Co₂LaP₂ (space group P4/nmm, tetragonal), (100) surface plane, 4.0 Å thin film; PBEsol+DMFT; linear specific heat coefficient γ: 19.170 mJ/(mol K²)
IrRuCaAs₂ (space group I4̄m2, tetragonal); r2SCAN meta-GGA; ΔE_hull: 32 meV atom⁻¹; atomization energy per atom: 4.95 eV atom⁻¹; DOS at EF: 0.37 per eV per atom; unrenormalized Sommerfeld coefficient γ0: 4.35 mJ/(mol K²); calculated density: 8.54 g/cc; formation energy per atom including spin-orbit coupling: -0.689 eV atom⁻¹